Na2H4Te2O7 [P-1, no. 2] by r2SCAN meta-GGA → effective mass of holes at an angle of 2° to [101] 2.3 m₀, hole effective mass at 25 degrees from the direction perpendicular to the bc plane 9.0 m₀, hole effective mass mh* at 13° from [010] 13 m₀
Ir6RhCr [P4/mmm, no. 123] by r2SCAN meta-GGA → EFG Vzz (Cr) -0.84 ×10²¹ V/m², EFG asymmetry parameter η at the Cr site 0.00, magnitude of CQ(Cr) 3.05 MHz, frequency of the uppermost Cr NQR line 1.53 MHz, EFG Vzz (Rh) 0.63 ×10²¹ V/m², EFG asymmetry parameter η at the Rh site 0.00
Sn2Cu2Eu [C2/m, no. 12] by r2SCAN meta-GGA → elastic tensor component C46 8.7 GPa
PbTiH4 [R-3m] by DFT (PBEsol) → softest optical mode frequency at q = 0 (negative if unstable) -359.1 1/cm
Th2HfO6 [Pbcn], (010) surface by r2SCAN meta-GGA → surface energy γ 1.39 J/m²
rutile MgF2 [P42/mnm] by DFT-LDA → compression modulus 112 GPa [measured: bulk modulus = 101.9 GPa (adiabatic)]
Al2Cd3Si3P8 [Pc, no. 7] by r²SCAN+rVV10 → enthalpy of formation -0.38 eV per atom
ZnPd5P [P4/mmm, no. 123] by r²SCAN+D3(BJ)-ATM → electronic DOS in a window of about ±0.2 eV centered on the Fermi energy 0.337 states/eV per atom
Pt2WTi3 [P4/mmm, no. 123] by DFT (PBEsol) → electronic DOS in a window of about ±0.2 eV centered on the Fermi energy 0.938 states/eV per atom, shear modulus (VRH average) 60.66 GPa, E_VRH 165.8 GPa, single-crystal elastic constant C11 270.6 GPa, single-crystal elastic constant C12 201.5 GPa, single-crystal elastic constant C13 148.1 GPa
ordered In0.25Ga0.75N [I-42m, no. 121] by r2SCAN meta-GGA → rigidity modulus 93 GPa, E-modulus 239 GPa
pyrochlore Zr2Nd2O7 by HSEsol → NAC-corrected ω_max at Γ 774 1/cm
PdBa2P2 [C2/m, no. 12] by r²SCAN+rVV10 → rigidity modulus 29.5 GPa, E-modulus 75.8 GPa, ν 0.28, ρ_calc 5.56 g/cc, B 58.1 GPa, universal anisotropy 0.26
BaRu2C2 [Fddd] by r2SCAN meta-GGA → computed band gap 0.00 eV
Sr4Zn3F14 [P-62m], (10-10) surface, ending in Zn over 2 F by r2SCAN meta-GGA → surface energy γ 0.68 J/m²
BaGa2SnS6 [C2/c] by r²SCAN+rVV10 → electron effective mass at 13° from the a axis 0.23 m₀, electron effective mass at 13° from the normal to the ab plane 0.38 m₀, electron effective mass along [010] 0.41 m₀
SnGa4S7 [Pmn21, no. 31] by r2SCAN meta-GGA → elastic tensor component C11 55.4 GPa, elastic tensor component C12 16.9 GPa, elastic tensor component C13 8.0 GPa, elastic tensor component C22 50.6 GPa, elastic tensor component C23 5.0 GPa, elastic tensor component C33 74.6 GPa